Calculated properties

According to r²SCAN, tetragonal LiSrMgAu₂ intermetallic (space group I4̄m2) has an average volume per atom of 22.7 Å3/atom.